Li₃DySb₂ (P3̄m1, trigonal), hole-type charge carriers | DFT-HSE06 | highest power factor over relaxation time (with a coefficient of at least 100 microvolt per K, 600 K) 9.1 ×10¹⁰ W/(m K² s) | highest power factor over relaxation time (with a coefficient of at least 100 microvolt per K, 900 K) 20 ×10¹⁰ W/(m K² s)
ScMgFe4 (F-43m) | DFT-r2SCAN | absorption of a small sphere in water (400 to 700 nm) 18 μm²/μm³ | absorption of a small sphere in water (700 to 1350 nm) 4.7 μm²/μm³
BaHf15O31 (P1) | DFT-r2SCAN | hole mass (at 16° from the normal to the bc plane) 2.1 m_e | hole mass (at 16° from b) 15 m_e
Ag₂O₃ (Fdd2, orthorhombic), Liᵢ | DFT-HSE06 | transition level above valence band (+1/0) 1.68 eV | transition level below conduction band (+1/0) 0.07 eV
Ga₂S₃ (I4₁md, tetragonal) | r²SCAN and r²SCAN+rVV10 | electronic permittivity 4.69 | ionic permittivity 2.57 | refractive index 2.17 | birefringence 0.045 | reflectance below the gap 0.136 | electronic polarisability 15.7 Å³ per formula unit; vs lab value: Ga2S3 (β, monoclinic, Cc): size of the birefringence 0.0239 (single crystal); Ga2S3 (γ, F-43m): electronic permittivity 5.8 (298 K, infrared reflectivity)
tetragonal BaO₂ (I4/mmm, tetragonal), [001] axis strained uniaxially by +1.5% | DFT (LDA) | lowest optical phonon at the zone centre (negative if imaginary) 174.3 cm⁻¹ | mean electronic relative permittivity 3.679 | long-wavelength refractive index (mean over directions) 1.918 | birefringence (extraordinary less ordinary index) 0.053; vs lab value: unstrained BaO2 (I4/mmm): refractive index 1.775 (at 589 nm, middle principal value)
La₃CuSiS₇ (P6₃, hexagonal), n-type carriers | r²SCAN + spin-orbit coupling | Seebeck coefficient at 300 K (doping 1e+18 per cm³) -548 μV/K | Seebeck coefficient at 300 K (doping 1e+19 per cm³) -351 μV/K | Seebeck coefficient at 300 K (doping 1e+20 per cm³) -163 μV/K
LaZrGa₃ (Cmcm, orthorhombic) | DFT-r2SCAN | interband ε2 (0.5 eV) 31 | interband ε2 (0.75 eV) 27 | interband ε2 (1 eV) 24 | interband ε2 (1.25 eV) 22 | interband ε2 (1.5 eV) 22 | interband ε2 (2 eV) 18
α-MoO3 (Pnma), C on O's site, site 4c at 0.09 0.25 0.52, in equilibrium with the phases into which the crystal would decompose | r²SCAN+rVV10 with HSE06 band edges | formation energy with Fermi level at valence band top (charge +1) 3.99 eV | formation energy with Fermi level at valence band top (charge -2) 13.95 eV
BaLaCuTe2Se (Cmcm) | HSE06 + spin-orbit coupling | undoped carriers of each sign (600 K) 2.7e+14 per cm³ | undoped carriers of each sign (900 K) 2.9e+16 per cm³
RbTl₂CdBr₅ (I4/mcm, tetragonal) | r²SCAN+rVV10 | electrons per atom (filled shells, Rb 4p) 6.0 | band centre from the valence band top (filled shells, Rb 4p) -9.76 eV | electrons per atom (filled shells, Tl 6s) 1.9 | band centre from the valence band top (filled shells, Tl 6s) -3.64 eV | electrons per atom (filled shells, Tl 6p) 0.9 | electrons per atom (filled shells, Cd 4d) 10
Cu2Al3 (P-3m1), +2.4% shear strain between [11-20] and [0001] | r²SCAN+D3(BJ) | density of states within about 0.2 eV of the Fermi level 0.216 states/eV per atom
AgRuO₃ (101̄4) (R3̄, rhombohedral), top layer O, then O and RuO | DFT-r2SCAN | moment within spheres of topmost atoms (Ru) 0.35 μB
CaScPt₂Ga₂ (P3̄m1, trigonal) | PET-MAD-S 1.6 (machine-learned potential) | bulk modulus 81 GPa
CsNaHgTe₂ (C2/m, monoclinic) | DFT-PBEsol | theoretical widest gap near the Fermi level 1.573 eV | theoretical gap between filled and empty levels 1.573 eV
C₈H₁₈N₂O₄ (P1̄, triclinic) | r²SCAN + spin-orbit coupling | valence spin splitting 0.00 meV | valence spin splitting coefficient α 0.00 eV Å | conduction spin splitting 0.00 meV | conduction spin splitting coefficient α 0.00 eV Å
NaNpMo₂O₈ (I4̄, tetragonal) | r²SCAN shifted to the HSE06 gap | theoretical onset above band gap 0.04 eV | onset of direct absorption at 10 per μm 1.91 eV | direct absorption at 589 nm 23 per μm | efficiency of an ideal solar cell 0.5 μm thick by direct absorption 27.1 %
CuScAs₂O₇ (C2, monoclinic) | DFT-r2SCAN | powder d 18.9 pm/V | largest d with pump and harmonic polarised alike 34.1 pm/V | Miller ratio 0.573 pm/V
FeB₂O₄ (I4̄, tetragonal) | DFT-HSE06 | volume 8 Å³/atom
alpha-Li₇VN₄ | DFT-r2SCAN | energy above hull 8 meV/atom | cohesive energy 3.82 eV/atom | density 2.37 g/cm³; vs lab value: Li7VN4 (fluorite superstructure, P-43n): density 2.33 g/cm³ (X-ray diffraction)
Zr6GaBi (Pm-3) | DFT-r2SCAN | states at the Fermi level per eV per atom of its element (Zr 4d) 1.00 | states at the Fermi level per eV per atom of its element (Ga 4s) 0.022 | states at the Fermi level per eV per atom of its element (Ga 4p) 0.21 | states at the Fermi level per eV per atom of its element (Bi 6s) 0.026 | states at the Fermi level per eV per atom of its element (Bi 6p) 0.26
DyRhGe2 (Immm) | DFT-r2SCAN | plasma frequency 3.25 eV | rms Fermi velocity 5.58 ×10⁵ m/s | resistivity times mean free path 26.9 ×10⁻¹⁶ Ω m² | lowest plasma frequency 1.91 eV | highest plasma frequency 4.84 eV | resistivity times mean free path along best axis 12.6 ×10⁻¹⁶ Ω m²
FrNiCoF₆ (Imma, orthorhombic), at T = 300 K | r²SCAN+U | lattice thermal conductivity (a) 1.5 W/(m K) | lattice thermal conductivity (b) 1.6 W/(m K) | lattice thermal conductivity (c) 1.5 W/(m K)
TaV₃Ru₄ (Im3̄m, cubic), double counting: fixed, bands: r2scan, kelvin: 600 | r²SCAN+DMFT at 600 K with a fixed double counting | magnetic ions' share of the states at the poorer edge of the gap by DMFT, taken as 0 if there is no gap or a wide band sets it 0.00 %